[r2SCAN with HSE06 band edges] BaGeSi3O9 (P-6c2), praseodymium incorporated on the barium sublattice: emission FWHM at 300 K for hole capture in charge state 0 = 0.60 eV
[hybrid DFT (HSE06)] CuScxGa1−xO2 (x = 0.5) (R-3m), random alloy: calculated band gap with SOC = 3.07 eV, smallest direct gap among the calculated k-points = 3.82 eV, calculated band gap bowing parameter = 0.82 eV
[DFT (r2SCAN)] Rh4Co2In2BC (I4/mmm): formation energy per atom = -0.21 eV per atom
[r2SCAN+rVV10 with HSE06 band edges] K3Ag3As2 (R-3m), interstitial As: transition level ε(0/-) measured from the VBM = 1.17 eV, transition level ε(0/-) measured down from the CBM = 0.47 eV
[DFT (PBEsol)] MnP-type PtGe (Pnma): shear modulus μ = 62 GPa, Young's modulus = 166 GPa
[hybrid DFT (HSE06)] Mn3Nb(PO4)4 (P1): calculated Eg = 1.74 eV
[r2SCAN+rVV10] a-In0.65Ge0.22Zn0.13O1.55 (remark: a learned potential made the glass): average BEC of Ge = 3.46 e, average BEC of In = 3.27 e, average BEC of O = -2.05 e, average BEC of Zn = 2.17 e
[DFT (r2SCAN)] LaScPd2In2 (P-3m1): formation energy per atom = -0.80 eV per atom
[DFT (r2SCAN)] Cu2IrGa (P4/mmm): interband contribution to ε2 at 0.5 eV = 33, interband contribution to ε2 at 0.75 eV = 26, interband contribution to ε2 at 1 eV = 26, interband contribution to ε2 at 1.25 eV = 29, interband contribution to ε2 at 1.5 eV = 28, interband contribution to ε2 at 2 eV = 16
[r2SCAN with HSE06 band edges] Ba2Ti4O9F2 (C2/m), sulfur incorporated on the fluorine sublattice, defect formation energy minimized over growth conditions (remark: further charges may be stable): formation energy E_f of the defect with charge +3 for a Fermi level at the top of the valence band = -4.38 eV, formation energy E_f of the defect with charge +2 for a Fermi level at the top of the valence band = -1.77 eV, formation energy E_f of the defect with charge 0 for a Fermi level at the top of the valence band = 3.36 eV, formation energy E_f of the defect with charge -1 for a Fermi level at the top of the valence band = 5.69 eV
[r2SCAN with HSE06 band edges] AgZnPO4 (P21/c), manganese incorporated on the zinc sublattice (remark: further charges may be stable): E_ZPL (electron capture, initial charge +1) = 2.64 eV, lattice reorganization energy λ (e⁻ capture, initial q = +1) = 1.04 eV, mean phonon energy of the q → q − 1 electron-capture transition with q = +1 = 82 meV, vertical emission energy for radiative electron capture by the +1 state = 1.60 eV, emission linewidth at 300 K for electron capture by the +1 charge state = 0.72 eV
[r2SCAN with HSE06 band edges] Sr6TiO8 (Fm-3m), aluminum incorporated on the titanium sublattice (remark: further charges may be stable): E_ZPL (electron capture, initial charge 0) = 3.41 eV, lattice reorganization energy λ (e⁻ capture, initial q = 0) = 1.21 eV, mean phonon energy of the q → q − 1 electron-capture transition with q = 0 = 50 meV, lower bound on the Huang–Rhys factor S for electron capture in charge state 0 = 24.0, classical electron capture barrier for charge state 0 = 1.01 eV, vertical emission energy for radiative electron capture by the 0 state = 2.21 eV
[DFT (r2SCAN)] PdIn4 (P4/mmm): occupation n_4d per Pd atom = 9.3, DOS-weighted average of E − EF over occupied Pd 4d states = -3.57 eV, occupation n_5s per In atom = 1.2, DOS-weighted average of E − EF over occupied In 5s states = -5.36 eV, occupation n_5p per In atom = 1.9, DOS-weighted average of E − EF over occupied In 5p states = -3.03 eV
[r2SCAN+U] BaMnP2O7 (P-1): bulk-to-shear modulus ratio = 2.18, compressional wave velocity = 4.82 km s⁻¹, shear wave velocity = 2.57 km s⁻¹, average sound velocity = 2.87 km s⁻¹, Debye temperature θD = 361 K, minimum lattice thermal conductivity κ_min = 0.99 W m-1 K-1
[DFT (PBEsol)] HfTaB4 (Pmmm): formation energy per atom = -0.91 eV per atom
[Boltzmann equation in PET-OMat, on a structure that the potential relaxed and DFT didn't] Mg3NiO4 (Pm-3m), temperature: 300: average phonon linewidth-to-frequency ratio at 300 K from the Boltzmann transport equation with a machine-learned interatomic potential = 1.21 %, κC/(κP + κC) at 300 K (phonon BTE, ML potential) = 2.28 %, four-phonon scattering rate normalized to the total rate for heat-carrying phonons at 300 K (BTE with MLP force constants) = 8.0 %, Λ50 at 300 K (phonon BTE, MLIP) = 88.0 nm